Hf2TiAl in Pmma; r2SCAN meta-GGA; ε″ (interband, 0.5 eV): 53; ε″ (interband, 0.75 eV): 44; ε″ (interband, 1 eV): 42; ε″ (interband, 1.25 eV): 33; ε″ (interband, 1.5 eV): 37; ε″ (interband, 2 eV): 23
Ti2TaGe in P4/mmm; r2SCAN meta-GGA; ε″ (interband, 0.5 eV): 43; ε″ (interband, 0.75 eV): 48; ε″ (interband, 1 eV): 36; ε″ (interband, 1.25 eV): 27; ε″ (interband, 1.5 eV): 24; ε″ (interband, 2 eV): 22
SrIr2Sn2 in P4/nmm; r2SCAN meta-GGA; ε″ (interband, 0.5 eV): 58; ε″ (interband, 0.75 eV): 54; ε″ (interband, 1 eV): 37; ε″ (interband, 1.25 eV): 30; ε″ (interband, 1.5 eV): 25; ε″ (interband, 2 eV): 14
ordered Hf0.75Ti0.25Sb0.5As0.5 in P3m1; r2SCAN meta-GGA; ε″ (interband, 3 eV): 15; ε″ (interband, 5 eV): 9.4
Sc6AlAs2 in P-62m; r2SCAN meta-GGA; ε″ (interband, 3 eV): 9.4; ε″ (interband, 5 eV): 8.4
ordered Ba0.5Ca0.5Mg0.5Zn0.5 in F-43m; r2SCAN meta-GGA; ε″ (interband, 3 eV): 6.3; ε″ (interband, 5 eV): 2.6
CaYNi2Si4 in Amm2; r2SCAN meta-GGA; ε″ (interband, 3 eV): 12; ε″ (interband, 5 eV): 8.5
YV2Ir2 in I4/mmm; r2SCAN meta-GGA; ε″ (interband, 0.5 eV): 58; ε″ (interband, 0.75 eV): 40; ε″ (interband, 1 eV): 29; ε″ (interband, 1.25 eV): 23; ε″ (interband, 1.5 eV): 25; ε″ (interband, 2 eV): 21
Ir in P4_2/mnm; r2SCAN meta-GGA; ε″ (interband, 0.5 eV): 84; ε″ (interband, 0.75 eV): 81; ε″ (interband, 1 eV): 100; ε″ (interband, 1.25 eV): 86; ε″ (interband, 1.5 eV): 67; ε″ (interband, 2 eV): 45
Sr2Ca3Mg4 in P-3m1; r2SCAN meta-GGA; ε″ (interband, 0.5 eV): 52; ε″ (interband, 0.75 eV): 28; ε″ (interband, 1 eV): 24; ε″ (interband, 1.25 eV): 13; ε″ (interband, 1.5 eV): 7.9; ε″ (interband, 2 eV): 6.8
VMoCo6 in P4/mmm; r2SCAN meta-GGA; ε″ (interband, 3 eV): 32; ε″ (interband, 5 eV): 6.3
YCu3Ga2 in P6_3/mmc; r2SCAN meta-GGA; ε″ (interband, 3 eV): 8.6; ε″ (interband, 5 eV): 7.9
Nb3SiC in Cmcm; r2SCAN meta-GGA; ε″ (interband, 3 eV): 14; ε″ (interband, 5 eV): 10
Mg8Ga2Ge in C2/m; r2SCAN meta-GGA; ε″ (interband, 3 eV): 14; ε″ (interband, 5 eV): 2.4
ScCoRuAl in F-43m; r2SCAN meta-GGA; ε″ (interband, 3 eV): 11; ε″ (interband, 5 eV): 13
Sc4MgAg in P4/mmm; r2SCAN meta-GGA; ε″ (interband, 3 eV): 7.6; ε″ (interband, 5 eV): 4.3